Simulation summary

compound & space group & case & functional & electron conductivity effective mass at 300 K and a carrier concentration of 10¹⁹ cm⁻³ [m₀] & Fermi surface complexity factor at an electron concentration of 10¹⁹ cm⁻³ and 300 K & n-type PF_max (300 K, τ = 10 fs) [μW/(cm K²)] & maximum n-type power factor along the best axis at 300 K (τ = 10 fs) [μW/(cm K²)] & peak σS² along the most favorable axis relative to σS² along the least favorable axis at equal n-type doping (300 K) & m*_cond (10¹⁹ holes/cm³, 300 K) [m₀] \\
\hline
Li3SbS4 & I-42m & temperature: 300, doping: 19 & DFT-r2SCAN & 1.15 & 2.2 & 10.4 & 15.3 & 19.8 & 1.90 \\